First-principles data

According to HSEsol, VSc₁₆Ca₇Se₃₂ (C2/m) has a unit cell volume (112 atoms) of 2728 Å³.
According to DFT-r2SCAN, Pt₃Mg₅ (Cmmm) has a unit-cell volume of 263.7 Å³ and a number of atoms in the cell of 16.
At the mBEEF level, AlKRb₂F₆ (P3̄m1) shows a cell volume of 210.4 Å³ and a number of atoms in the cell of 10.
At the MACE-MPA-0 (machine-learned potential) level, Ni₂Co₆Fe (C2/m) shows a volume of the conventional unit cell of 199.1 Å³ and a number of atoms in the cell of 18.
According to DFT-r2SCAN, AlIn₃Sb₃As (Pm) has a unit cell volume of 256.0 Å³ and a number of formula units Z of 1.
According to WC, BaAu5 (P6/mmm) has a unit cell volume (6 atoms) of 132.1 Å³ and a volume per atom of 22.01 Å³.
At the DFT-r2SCAN level, MgBa₃Te₄ (P2₁/m) shows a unit cell volume (Z = 2) of 631.7 Å³.
At the DFT-PBEsol level, MgSr₂BaTe₄ (P2/m) shows a unit cell volume of 281.2 Å³ and a number of atoms in the cell of 8.
According to r2SCAN+D3(BJ)-ATM, Na2CdTiO4 (I-4) has a cell volume of 237.0 Å³ and a number of formula units Z of 2.
At the DFT (LDA) level, CdZnPF (P-6m2) shows a unit-cell volume of 70.81 Å³ and a number of atoms in the cell of 4.
According to rev-vdW-DF2, cuprous phosphide (Cu₃P) (Pm3̄m) has a unit cell volume of 85.36 Å³, a number of formula units Z of 1 and a volume per atom of 21.34 Å³.
According to r2SCAN+rVV10, NiMg₂O₃ (P3̄m1) has a conventional cell volume of 54.82 Å³ and a number of formula units Z of 1.
At the DFT-r2SCAN level, CdNiMg₂ (Fm3̄m) shows a unit cell volume (16 atoms) of 270.7 Å³.
According to DFT-r2SCAN, ScTbGe (I4/mmm) has a unit cell volume (Z = 4) of 279.6 Å³.
According to MACE-MPA-0 (machine-learned potential), Zr₂SC MAX phase (P6₃/mmc) has a unit cell volume (8 atoms) of 124.0 Å³ and a volume per atom of 15.51 Å³.
According to MACE-MPA-0 (machine-learned potential), MgCdZnSe3 (P3m1) has a unit cell volume of 162.1 Å³ and a number of formula units Z of 1.
According to PET-OMat-S (machine-learned potential), Hf2Mn (C2/m) has a conventional cell volume (12 atoms) of 218.9 Å³.
According to HSEsol, SnHf₃O₈ (P2) has a volume of the unit cell (12 atoms) of 142.7 Å³.
According to DFT-r2SCAN, Pa₄Y₃C₁₀ (C2/m) has a unit cell volume of 514.1 Å³ and a number of formula units Z of 2.
At the DFT (LDA) level, YRhZn2Cd2 (Imm2) shows a unit cell volume of 201.3 Å³ and a number of formula units Z of 2.
At the PBE+D3(BJ) level, rhombohedral bismuth triselenide (R3̄m) shows a unit cell volume (hexagonal axes) of 421.0 Å³, a number of atoms in the cell of 15 and a volume per atom of 28.07 Å³.
At the DFT (LDA) level, Y₂GeS (R3̄m) shows a cell volume V (hexagonal axes) of 261.0 Å³, a number of formula units Z of 3 and a volume per atom of 21.75 Å³.
According to DFT-PBE, spinel ZnGa2O4 (Fd-3m) has a volume of the conventional unit cell (Z = 8) of 606.3 Å³.
According to r2SCAN+U, V₆Fe₄Ca₃O₂₄ (P1̄) has a volume of the conventional unit cell (37 atoms) of 495.4 Å³.